First-principles data

CoAg2AuIn2 in P3m1, on the lattice of CoAg2CuIn2 | PBEsol+DMFT | electronic heat capacity coefficient γ: 51.750 mJ/(mol K²)
Nb2W3Al in R-3m | PBEsol+DMFT | electronic heat capacity coefficient γ: 8.058 mJ/(mol K²)
amorphous Al29B12Ni50Si9 | r2SCAN meta-GGA (remark: a learned potential made the glass; some cells are partly ordered) | states at Fermi level: 0.34 per eV per atom | bare Sommerfeld coefficient: 0.96 ×10⁻⁴ k_B/K per atom
Pd7Cu in Fm-3m | PBEsol+DMFT | electronic heat capacity coefficient γ: 46.896 mJ/(mol K²)
Ga5P3Sb2 in I-4m2 | PET-OMAD-S (machine-learned potential) | lowest optical phonon at the zone centre (negative if imaginary): 49.18 cm⁻¹ | mean linear thermal expansion coefficient at 300 K: 2.365 10⁻⁶/K | mean Grüneisen parameter at 300 K: 0.279 | heat capacity at constant pressure at 300 K: 228.5 J/(mol K) | entropy at 298.15 K: 327.0 J/(mol K)
C2H10CdCl4N2 in P21/c | r2SCAN+rVV10 | isochoric heat capacity (50 K): 72 J/(mol K) | isochoric heat capacity (100 K): 137 J/(mol K) | isochoric heat capacity (200 K): 188 J/(mol K) | isochoric heat capacity (298 K): 217 J/(mol K) | isochoric heat capacity (600 K): 296 J/(mol K) | isochoric heat capacity (1000 K): 365 J/(mol K)
B27-TiB | PBEsol+DMFT | electronic heat capacity coefficient γ: 2.682 mJ/(mol K²); vs observed: Sommerfeld coefficient = 2.96 mJ/(mol K²)
amorphous Cu75Zr25 | r2SCAN meta-GGA (remark: a learned potential made the glass; some cells are partly ordered) | states at Fermi level: 0.55 per eV per atom | bare Sommerfeld coefficient: 1.6 ×10⁻⁴ k_B/K per atom
CaAu4In2Al in R-3m | r2SCAN meta-GGA | energy above hull: 108 meV/atom | cohesive energy: 3.46 eV/atom | states at Fermi level: 0.30 per eV per atom | unenhanced Sommerfeld coefficient: 5.60 mJ/(mol K²) | density: 10.82 g/cm³ | formation energy with spin-orbit coupling: -0.443 eV/atom
La2Y2In in R-3m | r2SCAN meta-GGA | energy above hull: 84 meV/atom | cohesive energy: 3.92 eV/atom | states at Fermi level: 0.90 per eV per atom | unenhanced Sommerfeld coefficient: 10.60 mJ/(mol K²) | density: 5.67 g/cm³
amorphous Co0.5Fe0.25Si0.25 | r2SCAN meta-GGA (remark: a learned potential made the glass; some cells are partly ordered) | vibrational entropy at 300 K: 3.24 k_B per atom | zero-point energy: 42.4 meV/atom
Ba3STe2 in P-3m1 | r2SCAN meta-GGA | entropy at 298.15 K: 281.40 J/(mol K)
Au4Al2Sn in R-3m | r2SCAN meta-GGA | energy above hull: 63 meV/atom | cohesive energy: 3.68 eV/atom | states at Fermi level: 0.25 per eV per atom | unenhanced Sommerfeld coefficient: 4.13 mJ/(mol K²) | density: 11.86 g/cm³ | formation energy with spin-orbit coupling: -0.247 eV/atom
Ba2V(BO3)2 in C2/m | r2SCAN+U | vibrational entropy (50 K): 20 J/(mol K) | vibrational entropy (100 K): 65 J/(mol K) | vibrational entropy (200 K): 152 J/(mol K) | vibrational entropy (298 K): 221 J/(mol K) | vibrational entropy (600 K): 373 J/(mol K) | vibrational entropy (1000 K): 502 J/(mol K)
Sc4CSb2 in I4/mmm | r2SCAN meta-GGA | energy above hull: 0.0 meV/atom | cohesive energy: 5.11 eV/atom | states at Fermi level: 0.70 per eV per atom | unenhanced Sommerfeld coefficient: 11.55 mJ/(mol K²) | density: 4.93 g/cm³ | formation energy with spin-orbit coupling: -0.992 eV/atom
Ba4CaIr3O12 in C2/m | r2SCAN meta-GGA | energy above hull: 2 meV/atom | cohesive energy: 5.39 eV/atom | states at Fermi level: 0.38 per eV per atom | unenhanced Sommerfeld coefficient: 17.8 mJ/(mol K²) | density: 7.66 g/cm³ | formation energy with spin-orbit coupling: -2.121 eV/atom
Ru2Co2Cu2AlGa in P4mm, superlattice, 1/1 stacking | PBEsol+DMFT | electronic heat capacity coefficient γ: 41.488 mJ/(mol K²)
Mg14ZnNiO16 in P4/mmm | r2SCAN+U | isochoric heat capacity (50 K): 19 J/(mol K) | isochoric heat capacity (100 K): 144 J/(mol K) | isochoric heat capacity (200 K): 438 J/(mol K) | isochoric heat capacity (298 K): 595 J/(mol K) | isochoric heat capacity (600 K): 739 J/(mol K) | isochoric heat capacity (1000 K): 774 J/(mol K)
MgPd2ZnGa in P21/m | r2SCAN meta-GGA | energy above hull: 40 meV/atom | cohesive energy: 3.40 eV/atom | states at Fermi level: 0.25 per eV per atom | unenhanced Sommerfeld coefficient: 3.00 mJ/(mol K²) | density: 8.24 g/cm³
Ag12ZnSn3 in P4/mmm | r2SCAN meta-GGA | energy above hull: 42 meV/atom | cohesive energy: 2.82 eV/atom | states at Fermi level: 0.30 per eV per atom | unenhanced Sommerfeld coefficient: 11.4 mJ/(mol K²) | density: 9.75 g/cm³ | formation energy with spin-orbit coupling: 0.037 eV/atom
LiEu2 in I4/mmm | r2SCAN meta-GGA | energy above hull: 9 meV/atom | cohesive energy: 1.97 eV/atom | states at Fermi level: 1.12 per eV per atom | unenhanced Sommerfeld coefficient: 7.92 mJ/(mol K²) | density: 4.80 g/cm³
ZrTiPt in Imma | r2SCAN meta-GGA | energy above hull: 30 meV/atom | cohesive energy: 6.19 eV/atom | states at Fermi level: 0.68 per eV per atom | unenhanced Sommerfeld coefficient: 4.80 mJ/(mol K²) | density: 10.35 g/cm³ | formation energy with spin-orbit coupling: -0.843 eV/atom
BaMg2InSi in I4mm | r2SCAN meta-GGA | energy above hull: 11 meV/atom | cohesive energy: 2.91 eV/atom | states at Fermi level: 0.29 per eV per atom | unenhanced Sommerfeld coefficient: 3.40 mJ/(mol K²) | density: 4.08 g/cm³
La3YAl8 in P3m1 | r2SCAN meta-GGA | energy above hull: 31 meV/atom | cohesive energy: 4.24 eV/atom | states at Fermi level: 0.65 per eV per atom | unenhanced Sommerfeld coefficient: 18.2 mJ/(mol K²) | density: 4.55 g/cm³